Simulation summary

formula  symmetry  theory  permittivity at 633 nm (ε1)  permittivity at 633 nm (ε2)
Ca₂PtAlO₆  No. 14  r2SCAN meta-GGA  3.5  0.65
La₂Pt₅Zn₅  No. 47  r2SCAN meta-GGA  -7.3  13
Ba₂In₂Ge₂As  No. 12  r2SCAN meta-GGA  8.3  19
La2IrPd3In2  P3m1  r2SCAN meta-GGA  -4.2  12
TiRuRhSn  No. 216  r2SCAN meta-GGA  21  20
Ba₂CuAuP₂  No. 187  r2SCAN+rVV10  15  11
Zr₂Pd₄In₃  No. 164  r2SCAN meta-GGA  4.4  15
Pd₂Cu₂Sb  No. 166  r2SCAN meta-GGA  -5.6  7.9
Mg₂RhGeSi  No. 12  r2SCAN meta-GGA  0.88  15
Li3CaZn8  P3m1  r2SCAN meta-GGA  -16  21
NaCl-type YBi  -  r2SCAN+rVV10  9.7  13
La₄Sb₂N₂S  No. 12  r2SCAN+rVV10  12  3.3